Calculated properties

Crystal & Symmetry & Method & Linear specific heat coefficient γ [mJ/(mol K²)] \\
\hline
cubic Fe3W & Pm-3m & PBEsol+DMFT & 28.452 \\
orthorhombic AuNiSn2 & Pmmn & PBEsol+DMFT & 4.300 \\
MgRh4Al3 & Cmmm & PBEsol+DMFT & 3.392 \\
hexagonal LaNiP2Sc & P63mc & PBEsol+DMFT & 1.185 \\